Simulation summary

| Compound | Symmetry | Functional | Result |
|---|---|---|---|
| W$_{5}$Ir$_{6}$Pt | Immm, orthorhombic | r2SCAN | unscreened plasma energy of free electrons 4.06 eV; least unscreened plasma energy over polarisations 3.19 eV; lowest plasmon 9.22 eV; plasmonic quality −ε1/ε2 at 633 nm 0.01; sunlight absorbed by an opaque piece 34 %; daylight through a 10 nm film 12 % |
| Ag$_{3}$SF$_{6}$ | Cmc2$_{1}$, orthorhombic | r2SCAN+rVV10 | bulk modulus 34 GPa |
| Sc$_{2}$ZnTiO$_{6}$ | R$\bar{3}$, rhombohedral | r2SCAN | static dielectric constant 32.4 |
| CsCoRu$_{2}$O$_{8}$ | R$\bar{3}$, rhombohedral | r2SCAN | Curie temperature 408 K; mean field temperature 765 K; Curie Weiss temperature 765 K; magnon bandwidth 239 meV |